Computed values

Rh₉W₂Mg (space group P4/mmm, no. 123) by r2SCAN -> unscreened Drude plasma frequency ħω_p 5.03 eV, minimum unscreened plasma energy over polarizations 4.23 eV, solar energy absorption of an opaque layer 32 %, VLT (10 nm film) 8 %, width of the hyperbolic frequency range 0.00 eV, average interband contribution to Im(ε) in the 800–2500 nm range 54
TiHfSi (space group P6̄2m, no. 189) by r2SCAN -> unscreened Drude plasma frequency ħω_p 2.79 eV, minimum unscreened plasma energy over polarizations 1.90 eV, lowest-energy plasmon 18.42 eV, plasmonic figure of merit −ε′/ε″ at 633 nm 0.11, solar energy absorption of an opaque layer 45 %, VLT (10 nm film) 30 %
NiMoSi (space group P2₁/m, no. 11) by r2SCAN -> unscreened Drude plasma frequency ħω_p 2.10 eV, minimum unscreened plasma energy over polarizations 1.80 eV, lowest-energy plasmon 22.32 eV, solar energy absorption of an opaque layer 45 %, VLT (10 nm film) 22 %, width of the hyperbolic frequency range 0.00 eV
Rb2RhCl6 (space group Fm-3m) by r2SCAN+rVV10 -> unscreened Drude plasma frequency ħω_p 1.26 eV, lowest-energy plasmon 0.64 eV, width of the transparent region above the plasmon frequency 2.22 eV, solar energy absorption of an opaque layer 87 %, VLT (10 nm film) 95 %, average interband contribution to Im(ε) in the 800–2500 nm range 0.35
ZnZrMgSc (space group F4̄3m, no. 216) by r2SCAN -> unscreened Drude plasma frequency ħω_p 2.50 eV, lowest-energy plasmon 13.69 eV, plasmonic figure of merit −ε′/ε″ at 633 nm 0.06, solar energy absorption of an opaque layer 44 %, VLT (10 nm film) 28 %, average interband contribution to Im(ε) in the 800–2500 nm range 36
Mg3Hf5 (space group Pmm2) by r2SCAN -> unscreened Drude plasma frequency ħω_p 2.21 eV, minimum unscreened plasma energy over polarizations 1.30 eV, lowest-energy plasmon 15.29 eV, plasmonic figure of merit −ε′/ε″ at 633 nm 0.21, solar energy absorption of an opaque layer 39 %, VLT (10 nm film) 21 %
In₄AuPdNa₂ (space group Amm2, no. 38) by r2SCAN -> unscreened Drude plasma frequency ħω_p 4.86 eV, minimum unscreened plasma energy over polarizations 3.97 eV, lowest-energy plasmon 10.78 eV, plasmonic figure of merit −ε′/ε″ at 633 nm 0.53, solar energy absorption of an opaque layer 33 %, VLT (10 nm film) 25 %
PtNiLa (space group P6̄m2, no. 187) by r2SCAN -> unscreened Drude plasma frequency ħω_p 2.76 eV, minimum unscreened plasma energy over polarizations 2.66 eV, lowest-energy plasmon 9.02 eV, solar energy absorption of an opaque layer 45 %, VLT (10 nm film) 20 %, width of the hyperbolic frequency range 0.00 eV
AlZn₂Ni₆ (space group P6̄2m, no. 189) by r2SCAN -> unscreened Drude plasma frequency ħω_p 5.03 eV, minimum unscreened plasma energy over polarizations 4.36 eV, lowest-energy plasmon 14.76 eV, plasmonic figure of merit −ε′/ε″ at 633 nm 0.49, solar energy absorption of an opaque layer 34 %, VLT (10 nm film) 29 %
Y2PtAl6Ge4 (space group R-3m) by r2SCAN -> unscreened Drude plasma frequency ħω_p 3.83 eV, minimum unscreened plasma energy over polarizations 1.84 eV, lowest-energy plasmon 16.04 eV, solar energy absorption of an opaque layer 50 %, VLT (10 nm film) 22 %, width of the hyperbolic frequency range 0.09 eV
BaPd2Sn2 (space group P21/m) by r2SCAN -> unscreened Drude plasma frequency ħω_p 4.10 eV, minimum unscreened plasma energy over polarizations 3.06 eV, lowest-energy plasmon 11.09 eV, plasmonic figure of merit −ε′/ε″ at 633 nm 0.92, solar energy absorption of an opaque layer 37 %, VLT (10 nm film) 43 %
Pd₄NiTi₅ (space group P4/mmm, no. 123) by r2SCAN -> unscreened Drude plasma frequency ħω_p 4.34 eV, minimum unscreened plasma energy over polarizations 4.11 eV, lowest-energy plasmon 11.58 eV, plasmonic figure of merit −ε′/ε″ at 633 nm 0.25, solar energy absorption of an opaque layer 38 %, VLT (10 nm film) 31 %
SnAgSc (space group P6₃mc, no. 186) by r2SCAN -> unscreened Drude plasma frequency ħω_p 1.83 eV, minimum unscreened plasma energy over polarizations 1.32 eV, lowest-energy plasmon 12.77 eV, solar energy absorption of an opaque layer 49 %, VLT (10 nm film) 22 %, width of the hyperbolic frequency range 0.00 eV
Al₅Ru₆As (space group Immm, no. 71) by r2SCAN -> unscreened Drude plasma frequency ħω_p 5.81 eV, minimum unscreened plasma energy over polarizations 5.09 eV, solar energy absorption of an opaque layer 41 %, VLT (10 nm film) 47 %, average interband contribution to Im(ε) in the 800–2500 nm range 11
Au₂IrMg₈ (space group C2/m, no. 12) by r2SCAN -> unscreened Drude plasma frequency ħω_p 5.48 eV, minimum unscreened plasma energy over polarizations 4.58 eV, lowest-energy plasmon 11.22 eV, plasmonic figure of merit −ε′/ε″ at 633 nm 0.69, solar energy absorption of an opaque layer 27 %, VLT (10 nm film) 27 %
C15 Rh₂Eu by r2SCAN -> unscreened Drude plasma frequency ħω_p 4.24 eV, lowest-energy plasmon 10.00 eV, plasmonic figure of merit −ε′/ε″ at 633 nm 0.54, solar energy absorption of an opaque layer 34 %, VLT (10 nm film) 21 %, average interband contribution to Im(ε) in the 800–2500 nm range 49